Computed values

Co2AgAl4 in #166, FM state
functional: r2SCAN-L
electronic density of states near the Fermi level (within about 0.4 eV): 0.521 states/eV per atom
spin polarisation near the Fermi level: -27.30 %
largest atomic spin magnetic moment: 0.770 μ_B

LaCuO3 in R-3c, As substituting for Cu, 25% As
functional: DFT-PBEsol
electronic density of states near the Fermi level (within about 0.4 eV): 0.254 states/eV per atom

Sc6IrAg5 in #71, Ag-site Pt (site 1 of 3), substitution level 1/10
functional: DFT-HSE06
electronic density of states near the Fermi level (within about 0.4 eV): 0.526 states/eV per atom

Ca3FeCu2O6 in #12
functional: DFT-r2SCAN
electronic density of states near the Fermi level (within about 0.4 eV): 0.138 states/eV per atom
spin polarisation near the Fermi level: -13.78 %
Γ-point frequency of the computational cell's topmost phonon branch: 606.3 cm⁻¹
largest atomic spin magnetic moment: 2.797 μ_B
enthalpy of mixing ΔH_mix from the P4/mmm end members CaCuO2 and CaFeO2: -35.51 meV atom⁻¹

YScTe4 in #15
functional: DFT-r2SCAN
electronic density of states near the Fermi level (within about 0.4 eV): 0.294 states/eV per atom

Ti3Co in #63, neutral Ti vacancy defect (14-fold site), 24-site supercell
functional: DFT-r2SCAN
electronic density of states near the Fermi level (within about 0.4 eV): 1.216 states/eV per atom

Sr4Pb3O10 in #139
functional: WC
electronic density of states near the Fermi level (within about 0.4 eV): 0.405 states/eV per atom

Mn3Fe8Si5 in #221, Si-site Ge (site 3 of 3), 20% Ge substitution
functional: DFT-HSE06
remark: doubtful: the cell isn't fully relaxed
electronic density of states near the Fermi level (within about 0.4 eV): 0.383 states/eV per atom
spin polarisation near the Fermi level: -20.60 %
total magnetization of the cell: 26.68 μ_B
largest atomic spin magnetic moment: 3.394 μ_B

La2CoGa8 in #123
functional: DFT (LDA)
electronic density of states near the Fermi level (within about 0.4 eV): 0.423 states/eV per atom

ZrTiCu2Si4 in #99, neutral antisite Si on the Cu sublattice, 32-site supercell
functional: DFT-r2SCAN
electronic density of states near the Fermi level (within about 0.4 eV): 0.246 states/eV per atom

La2IrAgZn in P-1, neutral Zn-on-La antisite (3-fold site), 30-atom cell
functional: DFT-HSE06
electronic density of states near the Fermi level (within about 0.4 eV): 0.518 states/eV per atom

Nb3W6TaMo2 in #71
functional: DFT-r2SCAN
electronic density of states near the Fermi level (within about 0.4 eV): 0.465 states/eV per atom
isotropic shear modulus μ (Hill approximation): 113.6 GPa
Young's modulus E in the Hill approximation: 298.3 GPa
enthalpy of mixing ΔH_mix from the Immm end members NbW2Mo and NbW2Ta: -6.305 meV atom⁻¹
Poisson's ratio (Voigt–Reuss–Hill average): 0.313
polycrystalline P-wave velocity: 5.311 km s⁻¹

CaRhSb2 in #160, Sb-site Bi (site 2 of 2), substitution level 1/16
functional: BEEF-vdW
electronic density of states near the Fermi level (within about 0.4 eV): 0.421 states/eV per atom

CoGa2Al6 in #157, neutral Ga vacancy defect, 54-site supercell
functional: AM05
electronic density of states near the Fermi level (within about 0.4 eV): 0.353 states/eV per atom

CrIr3 in #221, Cr-site Pt, 25% Pt substitution
functional: r2SCAN+SOC
electronic density of states near the Fermi level (within about 0.4 eV): 0.821 states/eV per atom
total magnetization of the cell: 3.937 μ_B
largest atomic spin magnetic moment: 2.507 μ_B
max. abs. orbital moment on a single atom: 0.075 μ_B

Hf8Ni4As3P in Cm
functional: DFT-r2SCAN
electronic density of states near the Fermi level (within about 0.4 eV): 0.580 states/eV per atom
enthalpy of mixing ΔH_mix from the P21/m end members Hf2NiP and Hf2NiAs: 2.127 meV atom⁻¹

Ta3NbC in P-1
functional: DFT-HSE06
electronic density of states near the Fermi level (within about 0.4 eV): 0.552 states/eV per atom

Ni3Cu3Al2 in #160
functional: rMS-RPBEl
electronic density of states near the Fermi level (within about 0.4 eV): 0.529 states/eV per atom

Ni2BiPTe2 in #6
functional: rVV10
electronic density of states near the Fermi level (within about 0.4 eV): 0.535 states/eV per atom
Γ-point frequency of the computational cell's topmost phonon branch: 292.2 cm⁻¹
enthalpy of mixing ΔH_mix from the P3m1 end members NiPTe and NiBiTe: 3.048 meV atom⁻¹

VSiC2 in #156, uniaxial [11-20] strain of +1%
functional: AM05
electronic density of states near the Fermi level (within about 0.4 eV): 0.399 states/eV per atom

MoAl5 in #182, Al-site Ru (site 2 of 3), substitution level 1/40
functional: DFT-r2SCAN
electronic density of states near the Fermi level (within about 0.4 eV): 0.253 states/eV per atom

La6Sn2NO in Fm-3m, F substituting for O, 1 in 4
functional: DFT-r2SCAN
electronic density of states near the Fermi level (within about 0.4 eV): 0.803 states/eV per atom

α-Sr2VO4 in I4/mmm
functional: DFT-r2SCAN
electronic density of states near the Fermi level (within about 0.4 eV): 0.267 states/eV per atom
spin polarisation near the Fermi level: 95.85 %
largest atomic spin magnetic moment: 0.998 μ_B

Sr2N2S in #15, keeping the Ca2N2S lattice
functional: DFT-PBEsol
electronic density of states near the Fermi level (within about 0.4 eV): 0.495 states/eV per atom